hexagonal barium bromide
functional: GGA-PBEsol
volume of the conventional unit cell: 295.7 Å³
number of atoms in the cell: 9
volume per atom: 32.85 Å³

Cu2CoCrO4 (C2/m)
functional: PET-OMat-S (machine-learned potential)
volume of the conventional unit cell (Z = 2): 172.4 Å³

Ni$_4$IrPd (P4/mmm)
functional: r²SCAN
volume of the conventional unit cell (6 atoms): 72.36 Å³
volume per atom: 12.06 Å³

zinc blende aluminium phosphide
functional: PET-OMAD-S+D3(BJ) (machine-learned potential)
volume of the conventional unit cell: 159.7 Å³
number of formula units Z: 4